crystal	symmetry	case	method	remark	result
Au2AsPO8	C2	-	DFT-r2SCAN	doubtful: two programs disagree under PBEsol	lattice constant a 7.864 Å; cell length b 5.790 Å; ⟨d_NN⟩ 1.682 Å; d_min(As–first shell) 1.695 Å; longest As–X distance (X = first-shell neighbor) 1.701 Å
KCo(HCO2)3	C2/c, #15	-	r2SCAN+U	-	convex hull distance ΔE_hull 117 meV per atom; density 2.36 g/cm^3
Ag2CdSiSe2S2	C2	F on Se's site	r2SCAN with HSE06 band edges	-	zero-phonon line for hole capture in charge state -1 1.03 eV; relaxation energy for hole capture in charge state -1 0.30 eV; mean energy of the phonons coupled to hole capture by a centre of charge -1 27 meV; HR factor S, lower limit (h⁺ capture, charge state -1) 10.9; classical activation energy for non-radiative capture of a hole by the defect with charge -1 0.45 eV; luminescence band maximum for radiative capture of a hole by the defect with charge -1 0.73 eV
amorphous Ga26Ge25Se49	-	-	r2SCAN+rVV10	a learned potential made the glass	electronic contribution to the dielectric constant 10.2; zero-frequency dielectric constant 16.8
Ca5In2N4 (calcium indium nitride)	Cmce, #64	-	DFT-r2SCAN	-	electron population outside the atomic regions per formula unit 0.13
HfTiCu2Ge4 (hafnium titanium copper germanide)	P4mm, #99	-	DFT-r2SCAN	-	free-carrier plasma energy without interband screening 4.29 eV; lowest bare plasma energy over all polarisations 3.51 eV; lowest plasmon energy 18.04 eV; solar absorptance at zero transmittance 41 %; T_lum (film thickness 10 nm) 19 %; spectral width of the hyperbolic regime 0.00 eV
B2O4V	C2/c, #15	double counting: following, bands: r2scan, kelvin: 600	r2SCAN+DMFT at 600 K	-	minimum of the magnetic-ion character at the VBM and at the CBM (DMFT, 0 if gapless or if the gap is set by a wide band) 94 %
intermetallic Rb2CdPb	Cmcm, #63	(311) face	r2SCAN+rVV10	perhaps lowered by a distortion	γ_surf 0.41 J/m2
non-crystalline Si0.56N0.44 (mass density 2.608 g cm⁻³)	-	-	r2SCAN+rVV10	a learned potential made the glass; this method failed its lab check; its conductivities tend to be low	thermal conductivity at 100 K from Allen-Feldman theory 0.443 W m-1 K-1; thermal conductivity at 150 K from Allen-Feldman theory 0.669 W m-1 K-1; thermal conductivity at 200 K from Allen-Feldman theory 0.827 W m-1 K-1; thermal conductivity at 250 K from Allen-Feldman theory 0.936 W m-1 K-1; thermal conductivity at 400 K from Allen-Feldman theory 1.11 W m-1 K-1; thermal conductivity at 500 K from Allen-Feldman theory 1.16 W m-1 K-1
CsLuZnSe3 (cesium lutetium zinc selenide)	Cmcm, #63	-	r2SCAN+rVV10	-	minimum Zn–Se interatomic distance 2.42 Å; minimum Lu–Se interatomic distance 2.81 Å; minimum Cs–Se interatomic distance 3.60 Å
intermetallic SrIr2Zn9	I4_1/amd, #141	-	DFT-r2SCAN	-	Sr-site V_zz 0.45 ×10²¹ V/m²; EFG asymmetry parameter η at the Sr site 0.00; magnitude of the Sr quadrupole coupling constant 3.35 MHz; highest-frequency Sr NQR line 0.558 MHz
Mg14CrBi	Amm2	-	DFT-r2SCAN	-	average Cr Bader charge -2.86 e; average Bi Bader charge -2.28 e
hexagonal CrSi2(10-10)/cuprite Cu2O(110)	-	-	r2SCAN+rVV10	-	minimum interfacial distance 1.90 Å
C7H6Cl2N4	P2_1/c, #14	sulfur-on-chlorine substitution (S(Cl)), site 4e at 0.39 0.1 0.78, in equilibrium with the phases into which the crystal would decompose	r2SCAN+rVV10 with HSE06 band edges	-	defect formation energy of the +1 charge state for E_F at the valence band edge 1.14 eV; defect formation energy of the 0 charge state for E_F at the valence band edge 1.75 eV; defect formation energy of the -1 charge state for E_F at the valence band edge 3.94 eV
Li2O (lithium oxide)	P4_2/mnm, #136	p-type carriers	HSE06 + SOC	-	Seebeck coefficient at 600 K and a carrier concentration of 1e+18 cm⁻³ 704 uV/K; Seebeck coefficient at 600 K and a carrier concentration of 1e+19 cm⁻³ 506 uV/K; Seebeck coefficient at 600 K and a carrier concentration of 1e+20 cm⁻³ 311 uV/K; Seebeck coefficient at 600 K and a carrier concentration of 1e+21 cm⁻³ 141 uV/K
rutile O2Sn	-	-2.4% biaxial strain in the (100) plane	PET-OMat-S+D3(BJ) (machine-learned potential)	-	minimum optical phonon frequency ω_min at the Γ point (imaginary modes negative) 140.4 1/cm
C2H2B3N3	R3m, #160	-	r2SCAN+rVV10	-	K_0 125 GPa
C8H10BrN3O2	Cc	-	DFT-HSE06	-	computed band gap E_g 3.13 eV
HfTi2B6	P6/mmm	-	DFT-r2SCAN	-	mean imaginary part of the interband dielectric function from 800 to 2500 nm 35
Ba6SrBi3F8 (barium strontium bismuth fluoride)	P4/mmm, #123	wavelength: 633, thickness: 10	PBEsol, for the best-conducting or the mean polarisation	-	lowest plasmon energy (best-conducting or mean polarization) 1.97 eV; photon energy at which the interband ε_2 reaches 1 for the best-conducting or the mean polarization 3.09 eV
HgGa2Se2 (mercury gallium selenide)	R-3m, #166	p-type carriers	r2SCAN + SOC	-	largest ratio of power factor to scattering time at 300 K 8.5 ×10¹⁰ W/(m K² s); largest ratio of power factor to scattering time at 600 K 21 ×10¹⁰ W/(m K² s); largest ratio of power factor to scattering time at 900 K 42 ×10¹⁰ W/(m K² s)
PbZn4S3Se2	C2/m	-	PET-OMat-S (machine-learned potential)	without LO-TO splitting	highest optical phonon frequency at Γ 289 1/cm
B4O7V	Cmcm, #63	at 600 K	r2SCAN+U	-	lattice heat conductivity 13 W m-1 K-1; lattice thermal conductivity κ_l in the absence of isotopic disorder 13 W m-1 K-1; phonon thermal conductivity for a grain size of 100 nm 9.1 W m-1 K-1; lattice heat diffusivity 3.0 mm²/s; constant-volume heat capacity 4.28 MJ/(m³ K); heat-capacity-weighted anharmonic phonon linewidth as a percentage of frequency 1.7
CuNd3S7Si	P6_3, #173	-	DFT-r2SCAN	-	mean atomic volume 21.7 Å3/atom